SbGaH6 [Fm-3m] by PBEsol => cell volume (Z = 4) 423.7 Å³
K2TlBiI4Br2 [P1] by PBEsol+D3(BJ) (remark: doubtful: it relaxed to a cell whose proportions differ from the given one's by over 8%) => conventional cell volume 397.5 Å³, number of atoms in the cell 10, volume per atom 39.75 Å³
Rb3NI [P-1] by r²SCAN+rVV10 => conventional cell volume 531.6 Å³, number of formula units Z 2
Ag3P [Pm-3m] by HISS => volume of the unit cell (4 atoms) 111.0 Å³
Ta2V2AlSn [C2/m] by r2SCAN => cell volume V (Z = 2) 196.1 Å³
CaLaAuSSe2 [Cmcm] by PET-MAD-S 1.6 (machine-learned potential) => conventional cell volume 602.8 Å³, number of atoms in the cell 24
VGe3 [Pm-3n] by SevenNet-0 (machine-learned potential) => cell volume V 131.8 Å³, number of formula units Z 2
Ba2YCu5S6 [C2/m] by PBE => unit cell volume (Z = 2) 576.0 Å³, volume per atom 20.57 Å³